DFT results

compound	space group	theory	remark	result	expt.
Fe<sub>54</sub>Co<sub>18</sub>Ta<sub>18</sub>B<sub>10</sub> amorphous alloy	-	r²SCAN	a learned potential made the glass	mass density 10.17 g/cm³; average coordination number Z 12.4; average nearest-neighbor bond length 2.593 Å; E_form 0.0601 eV/atom	-
Sc8Fe2Pd	C2/m	r²SCAN	-	ρ 4.18 g/cm³	-
trigonal Li2Mn9GeO12	P3m1	r2SCAN+U	-	ρ 4.21 g/cm³; decomposition energy ΔEd (compound minus competing phases) 94 meV/atom	-
tetragonal Ru2HfSi	P4/mmm	r²SCAN	-	ρ 11.71 g/cm³; mean NN distance 2.662 Å; mean separation ⟨d⟩ between silicon and its 8 closest neighbors 2.662 Å; mean separation ⟨d⟩ between hafnium and its 8 closest neighbors 2.662 Å	-
tetragonal Al6PAs3Sb2	P-4m2	r²SCAN	-	ρ 3.733 g/cm³; mean NN distance 2.490 Å; unit-cell edge length a 4.107 Å; lattice parameter c 17.43 Å; average Al-site bond length (4 nearest neighbors) 2.518 Å	-
orthorhombic ordered WGe0.5Si1.5	Pmma	r²SCAN	-	ρ 10.50 g/cm³; decomposition energy ΔEd (compound minus competing phases) 51 meV/atom; cohesive energy 5.82 eV/atom; DOS at the Fermi level 0.07 per eV per atom	-
cubic Y2Ir6Si	Fm-3m	r²SCAN	-	ρ 15.03 g/cm³; decomposition energy ΔEd (compound minus competing phases) 136 meV/atom; cohesive energy 6.85 eV/atom; DOS at the Fermi level 0.48 per eV per atom	-
triclinic Ag2HgGeSe2S2	P1	r²SCAN	-	ρ 5.99 g/cm³; decomposition energy ΔEd (compound minus competing phases) 6 meV/atom; cohesive energy 2.90 eV/atom	-
amorphous B50Si29Zn14P7 oxide	-	r2SCAN+rVV10	a learned potential made the glass	mass density 2.408 g/cm³; Young's modulus 43.842 GPa; mean cation coordination number 3.522; average nearest-neighbor bond length 1.558 Å; E_form -2.532 eV/atom	-
MgBaSi	P4/nmm	GGA-PBEsol	doubtful	ρ 3.786 g/cm³; unit-cell edge length a 4.552 Å; average Ba-site bond length (4 nearest neighbors) 3.218 Å	density = 3.76 g/cm³ (anti-PbFCl type, from cell volume, X-ray), a = 4.61, c = 7.87 Å (anti-PbFCl type)
amorphous Zr61Sr39 oxynitride with 48% N	-	r2SCAN+rVV10	a learned potential made the glass	mass density 4.921 g/cm³; Young's modulus 84.802 GPa; mean cation coordination number 5.565; average nearest-neighbor bond length 2.330 Å; E_form -2.494 eV/atom	-
amorphous Ga–Al–Sn–O (25.7 at.% Ga, 11.5 at.% Al, 2.4 at.% Sn and 60.5 at.% O)	-	r2SCAN+rVV10	a learned potential made the glass	mass density 4.88 g/cm³	-
Bi2Cr4V3Te6	P-3m1	r2SCAN+rVV10	-	ρ 7.27 g/cm³; decomposition energy ΔEd (compound minus competing phases) 102 meV/atom; cohesive energy 3.61 eV/atom; DOS at the Fermi level 0.57 per eV per atom	-
Mg3Sb2As4	C2/m	r2SCAN+rVV10	-	ρ 4.73 g/cm³; decomposition energy ΔEd (compound minus competing phases) 152 meV/atom; cohesive energy 2.88 eV/atom	-
ScZr3TaC5	R3m	r²SCAN	-	ρ 7.38 g/cm³; decomposition energy ΔEd (compound minus competing phases) 77 meV/atom; cohesive energy 7.57 eV/atom; DOS at the Fermi level 0.15 per eV per atom	-
tetragonal PdAl2Br4Cl2	I4/mmm	GGA-PBEsol	-	ρ 4.160 g/cm³; mean NN distance 2.605 Å; unit-cell edge length a 7.337 Å; lattice parameter c 8.169 Å; average Al-site bond length (12 nearest neighbors) 3.429 Å	-